First-principles data

Q: What does PET-OMAD-S (machine-learned potential) give for hexagonal LaPtCu4 (space group P-6m2, no. 187)?
A: The unit cell volume is 95.50 Å³ and the number of formula units Z is 1.

Task: estimate the GAM result for orthorhombic LaYFe2Ge2Si4 (space group Amm2, no. 38).
Answer: volume of the unit cell 315.4 Å³ and number of atoms in the cell 20